With MACE-MPA-0 (machine-learned potential), we obtain for MoCoSi (space group P6̄2m, No. 189) a unit cell volume of 111.4 Å³ and a number of formula units Z of 3.

With r2SCAN, we obtain for K₂CuSbCl₆ (space group Fm3̄m, No. 225) a unit cell volume of 1070 Å³ and a number of formula units Z of 4.